Calculated properties

Compound, Symmetry, Method, r²SCAN linear thermal expansion coefficient αc at 300 K [×10⁻⁶ K⁻¹], expt.
HfO₄Sn, Cmmm, "r2SCAN, quasi-harmonic to first order", 4.9, -
Al₂GdNi, Cmcm, "r2SCAN, quasi-harmonic to first order", 12.3, -
scheelite LLF, -, "r2SCAN, quasi-harmonic to first order", 10.8, "linear thermal expansion coefficient = 10.8 10⁻⁶/K (along c, 300 K)"